DFT results

When AlGa<sub>2</sub>P<sub>3</sub> (I-4m2) ((001)-plane biaxial strain: +1%) is calculated with GGA-PBEsol, the elastic strain energy is 1.650 meV/atom and the average in-plane normal stress (+ tensile, − compressive) is 1.314 GPa. We ran r2SCAN + SOC on IrRh<sub>2</sub>Fe (I-4m2) and found that its orbital magnetic moment of iridium with spins along the b axis is -0.016 μ_B. We ran r2SCAN+rVV10 on K3Y2ScS6 (C2/m) and found that its 3p orbital population per K atom (occupied states) is 6.0, its K 3p-band center vs. VBM (occupied states) is -12.85 eV, its 4d orbital population per Y atom (occupied states) is 1.8, its 3d orbital population per Sc atom (occupied states) is 1.5, its 3p orbital population per S atom (occupied states) is 5.0 and its S 3p-band center vs. VBM (occupied states) is -1.56 eV. When MnCmGe<sub>2</sub>O<sub>7</sub> (Cmme) is calculated with r2SCAN+U, the density-of-states mass of conduction electrons is 4.9 m_e, the conduction-band effective DOS at 300 K is 2.8e+20 cm⁻³, the separation between the lowest conduction band and the next one of the same spin is 0.00 eV, the hole mass is 4.5 m_e, the hole DOS effective mass is 4.2 m_e and the effective density of states in the valence band at 300 K is 2.2e+20 cm⁻³. When olivine-type sodium lutetium germanate is calculated with r2SCAN meta-GGA, the E<sub>f</sub> is -2.67 eV per atom. We ran r2SCAN meta-GGA on Ti<sub>2</sub>SrBaO<sub>6</sub> (C2/c) and found that its stabilization energy due to electron self-trapping is 0.86 eV, its electron polaron level below the CBM is 1.99 eV and its depth of the self-trapped electron level on Ti is 1.99 eV. When chromium at the dysprosium position (CrDy) in cubic Dy<sub>2</sub>O<sub>3</sub> (Wyckoff site 8a, (x, y, z) = (0, 0, 0), atomic chemical potentials minimizing the defect formation energy) is calculated with r2SCAN with HSE06 band edges, the E<sub>form</sub> at the VBM (q = +3) is -1.97 eV, the E<sub>form</sub> at the VBM (q = +2) is -1.45 eV, the E<sub>form</sub> at the VBM (q = +1) is -0.41 eV, the E<sub>form</sub> at the VBM (q = 0) is 1.35 eV, the E<sub>form</sub> at the VBM (q = -1) is 5.98 eV and the E<sub>form</sub> at the VBM (q = -2) is 11.43 eV. When Sc<sub>6</sub>S<sub>5</sub> (C2/m) is calculated with isotropic Eliashberg theory in r2SCAN, the isotropic Eliashberg T<sub>c</sub> (r2SCAN, SOC-corrected where applicable) is 0.1 K. We ran r2SCAN meta-GGA on the (110) surface of BaAgIn2Sn (I4mm) and found that its surface energy per unit area is 0.63 J/m^2. We ran r2SCAN+rVV10 on Bi<sub>2</sub>GeTe<sub>4</sub> (0001)/LaN (100) and found that its work of separation (WoS) is 0.65 J/m^2, its smallest cross-interface atomic separation is 2.12 Å and its interfacial dipole is 1.63 eV. When MoTaN (P4/nmm) is calculated with r2SCAN meta-GGA, the computed bandgap is 0.00 eV. When MgZnO2 (R3m) (-4.5% uniaxial strain along [11-20], other dimensions held) is calculated with PET-OMat-S+D3(BJ) (machine-learned potential), the elastic strain energy is 16.22 meV/atom and the uniaxial stress (tension positive) is -9.854 GPa. When Co7Ru (Fm-3m) is calculated with r2SCAN meta-GGA, the V<sub>zz</sub>(Ru) is 0.00 ×10²¹ V/m². When VTi<sub>2</sub>Te<sub>4</sub> (Cm) is calculated with r2SCAN + SOC, the V orbital moment for magnetization along [0.57 1 0.34] is -0.006 μ_B and the V orbital moment for magnetization along [−0.20 1 −0.40] is -0.003 μ_B. We ran r2SCAN+D4 on Ga2STe2 (Imm2) (at 2 GPa) and found that its V/N is 26.8 Å^3/atom. We ran r2SCAN+rVV10 on Zn-doped SiO<sub>2</sub> glass (17 cation % Zn) (remark: a learned potential made the glass; the cells have voids) and found that its c<sub>v</sub> (harmonic, 500 K) is 0.880 J/g·K and its c<sub>v</sub> (harmonic, 600 K) is 0.935 J/g·K.